DFT results

Zr2CoGa8 (P4/mmm) / r²SCAN / EFG V_zz (Zr): -1.41 ×10²¹ V/m² / EFG asymmetry parameter η at the Zr site: 0.00 / size of the Zr NMR quadrupolar coupling C_Q: 5.99 MHz / highest-frequency Zr NQR line: 1.80 MHz / EFG V_zz (Co): 1.51 ×10²¹ V/m² / EFG asymmetry parameter η at the Co site: 0.00
CsAcSnSe3 (P21/m) / r²SCAN+rVV10 / EFG V_zz (Cs): -5.07 ×10²¹ V/m² / EFG asymmetry parameter η at the Cs site: 0.31 / size of the Cs NMR quadrupolar coupling C_Q: 0.420 MHz / highest-frequency Cs NQR line: 0.089 MHz / EFG V_zz (Ac): 12.4 ×10²¹ V/m² / EFG asymmetry parameter η at the Ac site: 0.74
Ca3NiC4 (C2/m) / r²SCAN / EFG V_zz (Ni): -6.11 ×10²¹ V/m² / EFG asymmetry parameter η at the Ni site: 0.19 / size of the Ni NMR quadrupolar coupling C_Q: 23.9 MHz / highest-frequency Ni NQR line: 12.0 MHz
trigonal Mg3Bi2 / r²SCAN+rVV10 / EFG V_zz (Bi): 11.0 ×10²¹ V/m² / EFG asymmetry parameter η at the Bi site: 0.00 / size of the Bi NMR quadrupolar coupling C_Q: 113 MHz / highest-frequency Bi NQR line: 18.8 MHz
BaMnIn2I6 (R3) / r²SCAN+U+rVV10 / EFG V_zz (Ba): 3.49 ×10²¹ V/m² / EFG asymmetry parameter η at the Ba site: 0.00 / size of the Ba NMR quadrupolar coupling C_Q: 19.9 MHz / highest-frequency Ba NQR line: 9.95 MHz / EFG V_zz (Mn): 0.135 ×10²¹ V/m² / EFG asymmetry parameter η at the Mn site: 0.00
SrAg2InF8 (P-1) / r²SCAN / EFG V_zz (In): 12.6 ×10²¹ V/m² / EFG asymmetry parameter η at the In site: 0.33 / size of the In NMR quadrupolar coupling C_Q: 235 MHz / highest-frequency In NQR line: 38.7 MHz
A15 Nb3Pb (Pm-3n) / r²SCAN / EFG V_zz (Nb): 2.60 ×10²¹ V/m² / EFG asymmetry parameter η at the Nb site: 0.00 / size of the Nb NMR quadrupolar coupling C_Q: 20.1 MHz / highest-frequency Nb NQR line: 3.35 MHz / EFG V_zz (Pb): 0.00 ×10²¹ V/m²
TaRhPd2 (P4/mmm) / r²SCAN / EFG V_zz (Ta): 2.04 ×10²¹ V/m² / EFG asymmetry parameter η at the Ta site: 0.00 / size of the Ta NMR quadrupolar coupling C_Q: 156 MHz / highest-frequency Ta NQR line: 33.4 MHz / EFG V_zz (Rh): -8.15 ×10²¹ V/m² / EFG asymmetry parameter η at the Rh site: 0.00
Tl2Zr2SnSe6 (C2/m) / r²SCAN+rVV10 / EFG V_zz (Sn): -2.24 ×10²¹ V/m² / EFG asymmetry parameter η at the Sn site: 0.06
Sr2RhH5 (I4mm) / r²SCAN / EFG V_zz (Sr): -2.34 ×10²¹ V/m² / EFG asymmetry parameter η at the Sr site: 0.55 / size of the Sr NMR quadrupolar coupling C_Q: 17.3 MHz / highest-frequency Sr NQR line: 2.81 MHz / EFG V_zz (Rh): -5.46 ×10²¹ V/m² / EFG asymmetry parameter η at the Rh site: 0.00
Pd5In2Ge (Pbam) / r²SCAN / EFG V_zz (In): 6.60 ×10²¹ V/m² / EFG asymmetry parameter η at the In site: 0.17 / size of the In NMR quadrupolar coupling C_Q: 123 MHz / highest-frequency In NQR line: 20.5 MHz / EFG V_zz (Ge): 7.79 ×10²¹ V/m² / EFG asymmetry parameter η at the Ge site: 0.39
Cm5Ru2O12 (C2/m) / r²SCAN / EFG V_zz (Ru): -2.50 ×10²¹ V/m² / EFG asymmetry parameter η at the Ru site: 0.83 / size of the Ru NMR quadrupolar coupling C_Q: 27.8 MHz / highest-frequency Ru NQR line: 7.57 MHz